{"compound": "C5H5FBrN", "space_group": "P2_1/m", "system": "3 GPa", "method": "r²SCAN+D3(BJ)", "CBM effective mass [m_e]": 1.51}
{"compound": "Au7Sn", "space_group": "C2/m", "method": "r²SCAN", "remark": "metallic, and in good metals electrons carry most of the heat", "Pugh's ductility index (B/G)": 10.5, "P-wave velocity VP [km/s]": 2.96, "transverse wave speed cT [km/s]": 0.86, "Debye velocity [km/s]": 0.98, "ΘD [K]": 111, "minimum lattice contribution to the thermal conductivity [W m-1 K-1]": 0.38}
{"compound": "ZrPtCuSi2", "space_group": "I-4m2", "method": "r²SCAN", "free-carrier plasma frequency [eV]": 4.13, "Fermi velocity vF (rms) [×10⁵ m/s]": 6.39, "ρλ [×10⁻¹⁶ Ω m²]": 18.8, "lowest plasma frequency ωp [eV]": 3.99, "largest principal plasma frequency [eV]": 4.20, "ρλ product along the best axis [×10⁻¹⁶ Ω m²]": 18.6}
{"compound": "CrN", "space_group": "P-6m2", "system": "(0001) surface, top layer a half layer of N, then Cr", "method": "r²SCAN", "isotropic part of the surface stress tensor (positive for tension) [N/m]": 1.3}
{"compound": "AgNbO3", "space_group": "Cmcm", "method": "r²SCAN + SOC", "remark": "The undoped crystal's own electrons and holes change the coefficient by 10 μV/K or more up to 10¹⁸ per cm³ at 900 K, and the second set's often at heavier doping and lower temperature too. Those values hang on the gap, and on giving electrons and holes the same relaxation time. r2SCAN usually makes a gap too narrow. HSE06 gives these bands a gap of 2.36 eV", "intrinsic conductivity normalised by the relaxation time τ at 900 K [×10¹⁸ per Ω m s]": 0.0055}
{"compound": "RuGa2", "space_group": "Fddd", "system": "+1% biaxial strain in the (001) plane, other dimensions held", "method": "B3PW91", "calculated band gap Eg [eV]": 1.0, "experiment": "unstrained RuGa2 (Fddd): optical gap = 0.85 eV (298 K)"}
{"compound": "w-AlN", "system": "Ge_Al–Zr_Al pair", "method": "HSE", "(+2/0) defect level above the top of the valence band [eV]": 3.89, "(+2/0) defect level below the bottom of the conduction band [eV]": 1.71, "(0/−1) defect level above the top of the valence band [eV]": 4.49, "(0/−1) defect level below the bottom of the conduction band [eV]": 1.11}
{"compound": "MoSi2-type Hf2Cu", "method": "rVV10", "E_f [eV per atom]": -0.2}
{"compound": "LaTm3S6", "space_group": "P2_1/m", "method": "r²SCAN", "K0 [GPa]": 79}
{"compound": "WMnB", "space_group": "C2/m", "method": "r²SCAN", "average net Bader charge per W atom [e]": 0.51, "average net Bader charge per Mn atom [e]": 0.33, "average net Bader charge per B atom [e]": -0.84}
{"compound": "La2Mn2O3Te2", "space_group": "I4/mmm", "system": "-2.4% (100) biaxial strain", "method": "r²SCAN", "lowest zone-center optical phonon frequency (negative if imaginary) [cm-1]": 61.88}
{"compound": "FeCo2Ni", "space_group": "Cmme", "method": "r²SCAN + SOC", "Ni orbital magnetic moment (spin quantization axis along c) [Bohr magnetons]": 0.041}
{"compound": "TiHf4", "space_group": "R-3m", "system": "with the lattice vectors of TiTa4", "method": "DFT-LDA", "density of states within about 0.2 eV of the Fermi energy [states/eV per atom]": 1.415}
{"compound": "Cu2SiSe3", "space_group": "Cc", "system": "point defect N_Se, 4a position with (x, y, z) = (0.39, 0.08, 0.14)", "method": "HSE", "(0/−1) defect level above the top of the valence band [eV]": 0.05, "(0/−1) defect level below the bottom of the conduction band [eV]": 1.35}
{"compound": "Sc2AgAl3", "space_group": "Fmmm", "method": "r²SCAN", "shortest Ag–Al distance [Å]": 2.58, "shortest Sc–Al distance [Å]": 3.03, "shortest Sc–Ag distance [Å]": 3.04}
{"compound": "SrAg2S2", "space_group": "P-3m1", "method": "r²SCAN", "K0 [GPa]": 61}
{"compound": "Li2SrCeF8", "space_group": "I-4", "method": "r²SCAN", "shortest Li–F distance [Å]": 1.89, "shortest Ce–F distance [Å]": 2.25, "shortest Sr–F distance [Å]": 2.45}
{"compound": "NiCuSb2", "space_group": "P-3m1", "method": "r²SCAN", "vib. free energy (50 K) [meV per atom]": 25, "vib. free energy (100 K) [meV per atom]": 20, "vib. free energy (200 K) [meV per atom]": -3, "vib. free energy (298 K) [meV per atom]": -37, "vib. free energy (600 K) [meV per atom]": -185, "vib. free energy (1000 K) [meV per atom]": -441}
{"compound": "MgCrVO4", "space_group": "Imma", "method": "r²SCAN+U", "effective density of states for holes at T = 300 K [cm⁻³]": 1.2e+20, "separation of the two highest valence bands in the VBM spin channel [eV]": 0.02, "energy distance to the opposite-spin VBM [eV]": 0.72}
{"compound": "Mo host with Zr solute at T = 500 K", "method": "r²SCAN", "GB segregation free energy [eV]": -0.668, "segregation energy at the most favourable site [eV]": -1.048, "misfit volume ΔV [Å^3]": 4.758}
{"compound": "HfTiNbZn", "space_group": "P4mm", "method": "r²SCAN", "unsigned on-site spin magnetic moment (Hf, w/ SOC) [Bohr magnetons]": 0.18, "unsigned on-site spin magnetic moment (Ti, w/ SOC) [Bohr magnetons]": 0.61}
{"compound": "NiWO(PO4)2", "space_group": "Pnma", "method": "r²SCAN+U", "μ_0M_s [T]": 0.14}
{"compound": "Au(001) coating on K2NiF4-type Sr2TiO4(001)", "method": "r²SCAN+rVV10", "remark": "this method failed a lab check: a work of adhesion's change between two substrates", "interfacial work of separation [J/m²]": 0.89, "interfacial work of adhesion (bounded above by 2γ of the metal) [J/m²]": 0.89, "Young's contact angle [deg]": 111}
{"compound": "K2SiAs2", "space_group": "Ibam", "method": "r²SCAN+rVV10", "density [g cm⁻³]": 2.94, "energy above the convex hull of competing phases [meV per atom]": -87, "cohesive energy of the solid [eV per atom]": 3.14}
{"compound": "Tl2InTaS5", "space_group": "P-1", "method": "r²SCAN", "atomic volume [Å3/atom]": 28}
{"compound": "BeMg3Se4", "space_group": "I-42m", "method": "GGA-PBEsol", "elastic stiffness constant C13 [GPa]": 45.96, "elastic stiffness constant C33 [GPa]": 69.12, "elastic stiffness constant C44 [GPa]": 28.21, "Hill-averaged Poisson ratio": 0.333, "vL (polycrystal) [km/s]": 4.811, "polycrystalline shear wave velocity [km/s]": 2.407}
{"compound": "La2BeGeO6", "space_group": "C2", "system": "temperature: 300", "method": "Boltzmann equation in the hybrid HSE06", "direction-averaged lattice thermal conductivity κ_lat at 300 K from the HSE06 phonon BTE [W m-1 K-1]": 12.00, "HSE06 Boltzmann-transport lattice thermal conductivity κl along the poorest-conducting direction at 300 K [W m-1 K-1]": 4.65, "lattice thermal conductivity anisotropy ratio κ_max/κ_min at 300 K (BTE, HSE06)": 3.42, "avg. phonon linewidth/frequency (300 K, BTE, HSE06) [%]": 1.43, "proportion of lattice thermal conductivity due to interband phonon tunnelling at 300 K (Boltzmann transport, HSE06) [%]": 2.56}
{"compound": "CeCuOTe", "space_group": "P4/nmm", "system": "(100) surface, 12.1 Å thick layer", "method": "GGA-PBEsol", "surface energy σ [J/m²]": 0.7}
{"compound": "Mn13Fe3", "space_group": "Amm2", "method": "r²SCAN", "modulus of rigidity [GPa]": 55, "modulus of elasticity [GPa]": 137}
{"compound": "LaYSb", "space_group": "I4/mmm", "method": "r²SCAN+rVV10", "real part of the dielectric function at 633 nm": 3.9, "Im(ε) at 633 nm": 8.2}
{"compound": "Sm(SeO3)Cl", "space_group": "Pnma", "system": "point defect C_O, Wyckoff site 4c, atomic coordinates 0.25, 0.25, 0.81", "method": "r²SCAN with HSE06 band edges", "remark": "further charges may be stable", "0–0 transition energy for hole capture starting from charge state 0 [eV]": 3.06, "dFC (hole capture, initial charge state 0) [eV]": 0.94, "mean phonon energy ħω for hole capture at q = 0 [meV]": 46, "lower limit on the Huang–Rhys factor for hole capture by a center of charge 0": 20.5, "classical hole capture barrier from the configuration coordinate diagram (initial charge 0) [eV]": 1.19, "PL peak position for radiative hole capture by the 0 charge state [eV]": 2.12}
{"compound": "KLiO", "space_group": "F-43m", "method": "HSE", "calculated Eg^dir [eV]": 4.052}